{"compound": "NiSc7I12", "space_group": "R-3", "system": "neutral vacant Sc site (10-fold site), 40-atom supercell, referenced to the pure elements", "method": "r2SCAN meta-GGA", "E_form [eV]": 2.18}
{"compound": "ordered Rb0.5K2.5As", "space_group": "P3m1", "system": "neutral vacant K site (next to 3 As, 3 K and 3 Rb), 24-atom supercell, referenced to the pure elements", "method": "r2SCAN meta-GGA", "E_form [eV]": 1.21}
{"compound": "Sn2CaBa3O9", "space_group": "P-3m1", "system": "neutral vacant Ba site (site 1 of 2), 30-atom supercell, referenced to the pure elements", "method": "MACE-MPA-0 (machine-learned potential)", "E_form [eV]": 8.39}
{"compound": "Sn2AlBa3O9", "space_group": "P-3m1", "system": "neutral interstitial H atom, 30-atom supercell, referenced to the pure elements", "method": "HSE06 hybrid DFT", "remark": "doubtful: it includes the strain energy of another functional's geometry", "E_form [eV]": -2.54}
{"compound": "Pt6ZrMg", "space_group": "P4/mmm", "system": "neutral vacant Mg site, magnesium chemical potential at its upper limit", "method": "r2SCAN meta-GGA", "E_form [eV]": 3.48}
{"compound": "YRhAu2", "space_group": "P4/mmm", "system": "neutral Au vacancy, 32-atom cell, from the pure elements", "method": "r2SCAN meta-GGA", "remark": "doubtful", "E_form [eV]": 1.26}
{"compound": "Rh2SrSiGe", "space_group": "I4mm", "system": "neutral vacant Rh site, 25-atom supercell, referenced to the pure elements", "method": "DFT (PBEsol)", "E_form [eV]": 2.43}
{"compound": "Pd2BaS4", "space_group": "P21/m", "system": "neutral vacant Ba site, barium chemical potential at its upper limit", "method": "r2SCAN meta-GGA", "E_form [eV]": 6.89}
{"compound": "Y2Sc3AlN6", "space_group": "Pm", "system": "neutral Y vacancy (site 1 of 2), 24-atom cell, from the pure elements", "method": "DFT (PBEsol)", "E_form [eV]": 8.43}
{"compound": "In4Se3", "space_group": "Pnnm", "system": "neutral Se vacancy, site 4g at 0.34 0.42 0, Se-rich", "method": "r2SCAN+rVV10", "E_form [eV]": 2.25}
{"compound": "Sn3Pt2Sc3", "space_group": "P31m", "system": "neutral Sc interstitial, 24-atom supercell, referenced to the pure elements", "method": "HSE06 hybrid DFT", "remark": "doubtful: it includes the strain energy of another functional's geometry", "E_form [eV]": 0.98}
{"compound": "In3PAsSb", "space_group": "Pm", "system": "neutral P-on-As antisite (site 2 of 2), 24-atom cell, from the pure elements", "method": "r2SCAN meta-GGA", "E_form [eV]": 0.15}
{"compound": "Cu4Pd8La", "space_group": "C2/m", "system": "neutral vacant Pd site (14-fold site), 26-atom supercell, referenced to the pure elements", "method": "r2SCAN meta-GGA", "E_form [eV]": 1.40}
{"compound": "Tc3Th8Te4S", "space_group": "R-3m", "system": "neutral vacant Te site, 9e (0.5, 0, 0), Te-rich environment", "method": "r2SCAN+rVV10", "E_form [eV]": 3.69}
{"compound": "BiWO2", "space_group": "R-3m", "system": "neutral O vacancy, O-rich", "method": "r2SCAN+U", "E_form [eV]": 3.89}
{"compound": "ordered WSe0.5Te1.5", "space_group": "P-3m1", "system": "neutral Te interstitial, 48-atom supercell, referenced to the pure elements", "method": "HSE06 hybrid DFT", "remark": "doubtful: it includes the strain energy of another functional's geometry", "E_form [eV]": 2.45}